Computed values

HfRh4Zn2In (space group P4/mmm) was studied in DFT-r2SCAN, where its energy above hull equals 0.0 meV/atom, its cohesive energy equals 4.91 eV/atom, its states at Fermi level equals 0.18 per eV per atom, its unenhanced Sommerfeld coefficient equals 3.44 mJ/(mol K²), its density equals 11.58 g/cm³ and its formation energy with spin-orbit coupling equals -0.729 eV/atom.
Within DFT-r2SCAN, Mn4Co3Rh (space group I4/mmm) is found to have an energy above hull of 78 meV/atom, a cohesive energy of 4.24 eV/atom, a states at Fermi level of 0.66 per eV per atom, an unenhanced Sommerfeld coefficient of 12.40 mJ/(mol K²) and a density of 8.56 g/cm³.
ZrTa4Mo5 (space group P4/mmm) was studied in DFT-r2SCAN, where its energy above hull equals 52 meV/atom, its cohesive energy equals 6.69 eV/atom, its states at Fermi level equals 0.84 per eV per atom, its unenhanced Sommerfeld coefficient equals 19.9 mJ/(mol K²), its density equals 12.65 g/cm³ and its formation energy with spin-orbit coupling equals -0.134 eV/atom.
Within r2SCAN+U, Ba2UNbO6 (space group C2/m) is found to have an energy above hull of 51 meV/atom, a states at Fermi level of 0.27 per eV per atom, an unenhanced Sommerfeld coefficient of 6.3 mJ/(mol K²), a density of 7.45 g/cm³ and a states at Fermi level with spin-orbit coupling of 0.27 per eV per atom.